DFT (r2SCAN) gives the (511) surface of In32 Pt1 Sb31 (Cm, No. 8) (remark: on the PtIn16Sb15 side of (511), next to Pt) a barrier to splitting gaseous CH4 in r2SCAN of 0.51 eV, a barrier to splitting adsorbed CH4 in r2SCAN of 0.68 eV, a transition-state energy for splitting CH4 in r2SCAN of 0.51 eV and an energy of CH4's fragments side by side in r2SCAN of 0.00 eV.